Calculated properties

When FeAlO(PO4) (C2/m) is calculated with r2SCAN meta-GGA, the formation energy from the elements is -2.4 eV/atom.

When WMoAgAl5 (P4/mmm) is calculated with DFT (PBE), the calculated band-gap energy is 0.0 eV.